Measured properties

Measurements on CePd2Si2 yield a Sommerfeld coefficient of 130 mJ/(mol K²).
By experiment, one obtains for LiV2O4 (Fd-3m, spinel, approximate, low-temperature linear specific heat) a Sommerfeld coefficient of 450 mJ/(mol K²).
Measurements on CeRh3 (Pm-3m, AuCu3 type) yield a Sommerfeld coefficient of 14 mJ/(mol K²).
By experiment, one obtains for Zr0.8B2 (P6/mmm, polycrystal, AlB2 type, arc-melted, not annealed) a Sommerfeld coefficient of 0.7 mJ/(mol K²).
Measurements on Au yield a Sommerfeld coefficient of 0.67 mJ/(mol K²).
By experiment, one obtains for Pt (1 to 20 K) a Sommerfeld coefficient of 6.6 mJ/(mol K²).
Measurements on W yield a Sommerfeld coefficient of 1.1 mJ/(mol K²).
By experiment, one obtains for CeAu2Si2 a Sommerfeld coefficient of 21 mJ/(mol K²).
By experiment, one obtains for UNi2Ge2 (I4/mmm, ThCr2Si2 type) a Sommerfeld coefficient of 40 mJ/(mol K²).
By experiment, one obtains for Ce2Sn5 (Ce2Sn5 type, high-temperature value, above magnetic transition, zero field) a Sommerfeld coefficient of 44 mJ/(mol K²).
Measurements on CePt2Sn2 (above the Neel temperature) yield a Sommerfeld coefficient of 3500 mJ/(mol K²).
Measurements on Hf (P63/mmc, α, A3) yield a Sommerfeld coefficient of 2.2 mJ/(mol K²).
By experiment, one obtains for Nb (cubic) a Sommerfeld coefficient of 7.5 mJ/(mol K²).
By experiment, one obtains for Fe (Im-3m, bcc) a Sommerfeld coefficient of 4.8 mJ/(mol K²).
Measurements on Hg (solid) yield a Sommerfeld coefficient of 1.8 mJ/(mol K²).
Measurements on CeIn3 (magnetically ordered state) yield a Sommerfeld coefficient of 100 mJ/(mol K²).
Measurements on Ti0.1Nb0.9 yield a Sommerfeld coefficient of 10 mJ/(mol K²).
Measurements on Rh (from 1.8 to 4.2 K data) yield a Sommerfeld coefficient of 4.7 mJ/(mol K²).
Measurements on Ce3In (Pm-3m, Cu3Au type, approximate, magnetic C/T extrapolated to 0 K, phonons subtracted) yield a Sommerfeld coefficient of 1520 mJ/(mol K²).
Measurements on Au (Fm-3m, fcc) yield a Sommerfeld coefficient of 0.69 mJ/(mol K²).
Measurements on Lu2AlB6 (Pbam, Y2ReB6 type) yield a Sommerfeld coefficient of 3.3 mJ/(mol K²).
Measurements on Mo0.9Re0.1 (bcc) yield a Sommerfeld coefficient of 2.6 mJ/(mol K²).
Measurements on UNiGa yield a Sommerfeld coefficient of 44 mJ/(mol K²).
Measurements on CeIr2Si2 yield a Sommerfeld coefficient of 60 mJ/(mol K²).